Computed values

Compound & Symmetry & Functional & Result \\
\hline
YRu₂GaSi & I4mm & r2SCAN & conventional cell volume (10 atoms) 172.0 Å³; volume per atom 17.20 Å³ \\
Cu₃SbTe₄ & I-42m & r2SCAN & unit cell volume (Z = 2) 446.4 Å³ \\
Hg₃ZnS₂Se₂ & Cmm2 & MS2 & conventional cell volume (16 atoms) 412.2 Å³ \\
Mo₂W₃N₅ & P-6m2 & PET-OMat-S (machine-learned potential) & conventional cell volume 103.0 Å³; number of atoms in the cell 10 \\
Sb₂InGaSe₄Te₂ & Cm & PBE+D3(BJ) & cell volume (20 atoms) 526.7 Å³ \\
Ca₂Ir₉B₆ & R-3m & PBE & unit cell volume (hexagonal axes, 51 atoms) 717.1 Å³ \\
Mn₂NbGa & P4/mmm & r2SCAN & unit-cell volume (4 atoms) 59.32 Å³; volume per atom 14.83 Å³ \\
HfNbAs & P4/nmm & PBEsol & conventional cell volume 105.5 Å³; number of formula units Z 2; volume per atom 17.58 Å³ \\
PrPt₂ & Fd-3m & PBE+D3 & cell volume (Z = 8) 465.6 Å³ \\
MnTiF₆ & Fm-3m & r2SCAN+U & unit cell volume 502.4 Å³; number of formula units Z 4; volume per atom 15.70 Å³ \\
ZnAs₂Te & R3m & LDA & volume of the unit cell (hexagonal axes, 12 atoms) 294.9 Å³ \\
CaCo₂As₂ & I4/mmm & r2SCAN & cell volume (Z = 2) 162.0 Å³ \\
Hf₆Bi₂P & P-62m & PBEsol & unit cell volume (Z = 1) 186.9 Å³ \\
Sc₂S₃ & P2₁/m & r2SCAN+rVV10 & conventional cell volume 214.9 Å³; number of formula units Z 2 \\
ScZrN2 & P4/mmm & r2SCAN+SOC & volume of the conventional unit cell (4 atoms) 46.76 Å³ \\
TaMn₄Ru & F-43m & HISS & conventional cell volume 287.9 Å³; number of formula units Z 4 \\